Crystal & Symmetry & Functional & Conventional cell volume [Å³] & Number of atoms in the cell \\
\hline
monoclinic Hg$_2$WO$_4$ & C2/c, monoclinic & r2SCAN+rVV10 & 446.0 & 28 \\